Calculated properties

HfO2 (P42/nmc) / DFT (PBE) / static dielectric constant: 130.2; vs experimental value: HfO2 (phase not stated): static permittivity 25 (bulk value)
tetragonal SrKSb (P4/nmm) / r2SCAN meta-GGA / static dielectric constant: 15.4
cubic Sn<sub>3</sub>ZrC<sub>4</sub> (P-43m) / r2SCAN meta-GGA / static dielectric constant: 15.1
CaSO4 (P6222) / r2SCAN meta-GGA / static dielectric constant: 6.0; vs experimental value: CaSO4 (anhydrite, Cmcm): static permittivity 6.5 (at 1 MHz)